Calculations on p-type carriers in scotlandite (lead sulfite) with r2SCAN+SOC yield a thermopower at 300 K for a doping level of 1e+18 cm⁻³ of 609 uV/K, a thermopower at 300 K for a doping level of 1e+19 cm⁻³ of 411 uV/K, a thermopower at 300 K for a doping level of 1e+20 cm⁻³ of 216 uV/K and a thermopower at 300 K for a doping level of 1e+21 cm⁻³ of 62 uV/K.
With r2SCAN+SOC, we obtain for negative charge carriers (e⁻) in weberite-type La₃TaO₇ in Cmcm a thermopower at 300 K for a doping level of 1e+18 cm⁻³ of -636 uV/K, a thermopower at 300 K for a doping level of 1e+19 cm⁻³ of -439 uV/K, a thermopower at 300 K for a doping level of 1e+20 cm⁻³ of -246 uV/K and a thermopower at 300 K for a doping level of 1e+21 cm⁻³ of -68 uV/K.
With HSE06+SOC, we obtain for negative charge carriers (e⁻) in Ag₂HgSiO₄ in Fmm2 a thermopower at 300 K for a doping level of 1e+18 cm⁻³ of -363 uV/K, a thermopower at 300 K for a doping level of 1e+19 cm⁻³ of -176 uV/K and a thermopower at 300 K for a doping level of 1e+20 cm⁻³ of -52 uV/K.
With r2SCAN+SOC, we obtain for negative charge carriers (e⁻) in Sc₄OsCl₄ in C2/c (remark: The undoped crystal's own electrons and holes change the coefficient by 10 μV/K or more up to 10¹⁹ per cm³ at 600 K and up to 10²⁰ at 900 K, and the second set's often at heavier doping and lower temperature too. Those values, of which some even have their sign reversed, hang on the gap, and on giving electrons and holes the same relaxation time. r2SCAN usually makes a gap too narrow. HSE06 gives these bands a gap of 1.30 eV; The electrons are so heavy that they may hop rather than move in bands, which the calculation assumes) a thermopower at 300 K for a doping level of 1e+18 cm⁻³ of -720 uV/K, a thermopower at 300 K for a doping level of 1e+19 cm⁻³ of -523 uV/K, a thermopower at 300 K for a doping level of 1e+20 cm⁻³ of -328 uV/K and a thermopower at 300 K for a doping level of 1e+21 cm⁻³ of -150 uV/K.
Calculations on holes in CaHf(PO4)2 in C2/m with HSE06+SOC yield a thermopower at 300 K for a doping level of 1e+18 cm⁻³ of 759 uV/K, a thermopower at 300 K for a doping level of 1e+19 cm⁻³ of 560 uV/K, a thermopower at 300 K for a doping level of 1e+20 cm⁻³ of 362 uV/K and a thermopower at 300 K for a doping level of 1e+21 cm⁻³ of 162 uV/K.
Calculations on negative charge carriers (e⁻) in Li₂AuTl in F4̄3m with r2SCAN+SOC (remark: The undoped crystal's own electrons and holes change the coefficient by 10 μV/K or more up to 10²¹ per cm³ at 300 K, up to 10²¹ at 600 K and up to 10²¹ at 900 K, and the second set's often at heavier doping and lower temperature too. Those values hang on the overlap, and on giving electrons and holes the same relaxation time. r2SCAN can close a real gap. HSE06 gives these bands no gap) yield a thermopower at 300 K for a doping level of 1e+18 cm⁻³ of 0 uV/K, a thermopower at 300 K for a doping level of 1e+19 cm⁻³ of 0 uV/K, a thermopower at 300 K for a doping level of 1e+20 cm⁻³ of 0 uV/K and a thermopower at 300 K for a doping level of 1e+21 cm⁻³ of 0 uV/K.
Calculations on holes in Sr2CaO3 in P-3m1 with HSE06+SOC yield a thermopower at 300 K for a doping level of 1e+18 cm⁻³ of 649 uV/K, a thermopower at 300 K for a doping level of 1e+19 cm⁻³ of 452 uV/K, a thermopower at 300 K for a doping level of 1e+20 cm⁻³ of 266 uV/K and a thermopower at 300 K for a doping level of 1e+21 cm⁻³ of 124 uV/K.
With r2SCAN+SOC, we obtain for negative charge carriers (e⁻) in BaSrSn in Pnma (remark: The undoped crystal's own electrons and holes change the coefficient by 10 μV/K or more up to 10¹⁹ per cm³ at 600 K and up to 10²⁰ at 900 K, and the second set's often at heavier doping and lower temperature too. Those values hang on the gap, and on giving electrons and holes the same relaxation time. r2SCAN usually makes a gap too narrow. HSE06 gives these bands a gap of 0.33 eV) a thermopower at 300 K for a doping level of 1e+18 cm⁻³ of -412 uV/K, a thermopower at 300 K for a doping level of 1e+19 cm⁻³ of -226 uV/K, a thermopower at 300 K for a doping level of 1e+20 cm⁻³ of -95 uV/K and a thermopower at 300 K for a doping level of 1e+21 cm⁻³ of -38 uV/K.
With HSE06+SOC, we obtain for negative charge carriers (e⁻) in zirconium phosphite (Zr(HPO₃)₂) in P3̄ a thermopower at 300 K for a doping level of 1e+18 cm⁻³ of -534 uV/K, a thermopower at 300 K for a doping level of 1e+19 cm⁻³ of -338 uV/K, a thermopower at 300 K for a doping level of 1e+20 cm⁻³ of -159 uV/K and a thermopower at 300 K for a doping level of 1e+21 cm⁻³ of -55 uV/K.
Calculations on negative charge carriers (e⁻) in Pb₃SnTe₄ in P4/mmm with HSE06+SOC yield a thermopower at 300 K for a doping level of 1e+18 cm⁻³ of -118 uV/K, a thermopower at 300 K for a doping level of 1e+19 cm⁻³ of -99 uV/K and a thermopower at 300 K for a doping level of 1e+20 cm⁻³ of -47 uV/K.
Calculations on p-type carriers in SrAg₂MgF₆ in P2₁/c with HSE06+SOC (remark: The holes are so heavy that they may hop rather than move in bands, which the calculation assumes) yield a thermopower at 300 K for a doping level of 1e+18 cm⁻³ of 785 uV/K, a thermopower at 300 K for a doping level of 1e+19 cm⁻³ of 586 uV/K, a thermopower at 300 K for a doping level of 1e+20 cm⁻³ of 388 uV/K and a thermopower at 300 K for a doping level of 1e+21 cm⁻³ of 193 uV/K.
With HSE06+SOC, we obtain for electrons in Cu2CdSiTeSe3 in Cm a thermopower at 300 K for a doping level of 1e+18 cm⁻³ of -242 uV/K, a thermopower at 300 K for a doping level of 1e+19 cm⁻³ of -91 uV/K and a thermopower at 300 K for a doping level of 1e+20 cm⁻³ of -42 uV/K.